[r2SCAN] Rb3ScF6 in Fm-3m: calculated Eg = 7.07 eV
[r2SCAN] ordered Rb0.5Na2.5As in Immm, -0.5% biaxial strain parallel to (010): calculated Eg = 0.20 eV